DFT results

We ran GGA-PBEsol on anti-Ruddlesden–Popper Ca4Bi2O and found that its unit cell volume is 362.2 Å³ and its number of formula units Z is 2.
We ran GGA-PBE on Li4NbO4 (space group I4/m) and found that its unit cell volume (Z = 2) is 197.8 Å³ and its volume per atom is 10.99 Å³.
We ran GGA-PBEsol on Pt3In (space group I4/mmm) and found that its unit-cell volume (16 atoms) is 255.9 Å³.
We ran GGA-PBEsol on TaNb2Si2 (space group P4/mbm) and found that its unit cell volume (Z = 2) is 155.2 Å³.
We ran PW91 on Ti3Zn (space group Pm-3m) and found that its unit cell volume (Z = 1) is 64.54 Å³ and its volume per atom is 16.14 Å³.
When BaZnIn (space group Pnma) is calculated with r²SCAN, the unit cell volume is 347.9 Å³, the number of atoms in the cell is 12 and the volume per atom is 28.99 Å³.
We ran r2SCAN+rVV10 on InSb2Se4Br (space group C2/m) and found that its unit cell volume is 887.0 Å³, its number of atoms in the cell is 32 and its volume per atom is 27.72 Å³.
We ran N12 on La3FeGe (space group P4mm) and found that its volume of the unit cell (5 atoms) is 131.8 Å³ and its volume per atom is 26.35 Å³.